Simulation summary

Formula	Space group	Method	Remark	Net moment [μB per formula unit]
TaNbMo2Co8	P3m1	PBE	doubtful; another spin order may be lower	2.52
Li2 S4 Tl2 U1	C2/m	r2SCAN	-	2.00
Mn<sub>2</sub>SiO<sub>4</sub> (manganese(II) orthosilicate)	I-42d	r2SCAN	-	0.00
Al1 Fe1 O4	P2<sub>1</sub>/c	r2SCAN	-	0.00
Co1 O6 Ti1 Y2	P4/mmm	PBEsol	another spin order may be lower	0.67
Fe2CoPd	P4/mmm	PBE	another spin order may be lower	7.71
Ba1 Gd7 H1 O15 Sc8	Cm	r2SCAN	the magnetic order is undecided	7.00
V3NbCo2	P4/mmm	r2SCAN	another spin order may be lower	3.51
B1 Co1 Nb1	Pnma	r2SCAN	the magnetic order is undecided	0.4
Li2Ti2As2O	I4/mmm	r2SCAN	-	0.00
Li59 Nb12 O60 Rh1	P2/m	r2SCAN	-	0.00
Li3 Mn2 Se6 Zr1	C2/m	r2SCAN	-	9.0
F3 Li1 Mn1	P2<sub>1</sub>3	PBEsol	not the ground state	5.0
Fe5 Li4 O24 P6	P-1	r2SCAN	-	4.00
Si1 Ti2 Zn3	Pbam	r2SCAN	-	0.00
L12-ordered Fe<sub>3</sub>Pt	-	AM05	-	8.13
Fe1 Ni1	Fd-3m	RPBE	-	3.31
Br5 Fe3 O2	Pmn2<sub>1</sub>	r2SCAN+U+rVV10	-	0.00
Cu2 Mn1 Se4 Si1	I-42m	PBEsol	other calculations of this phase find no net moment	5.00
Dy2 Ga1 Pd2	Immm	r2SCAN	4f moments left out	0.00
Ti3Te4	P63/m	r2SCAN+rVV10	-	0.47
Ga1 La2 Rh3	R-3m	revTPSS	-	0.00
Th2GaP	Cmcm	r2SCAN	-	0.00
TiH<sub>2</sub> (titanium dihydride)	P6<sub>3</sub>mc	PBE	-	0.00
Li2 Ni1 O4 Pb1	P2/c	r2SCAN+U	-	0.00
ilmenite-type LN	-	PBEsol	-	0.00
CoBe4B	F-43m	r2SCAN	-	0.00
Au1 O2 Ru1	Imm2	r2SCAN	-	0.00
Hg1 Sn1 Te4 Tl2	I-42m	r2SCAN+rVV10	-	0.00
Ca1 Mg1 N3 P1	Cc	r2SCAN	-	0.00
double perovskite Ba<sub>2</sub>CaTeO<sub>6</sub>	-	r2SCAN	-	0.00
ZrGe<sub>2</sub> (zirconium digermanide)	Fddd	r2SCAN	-	0.00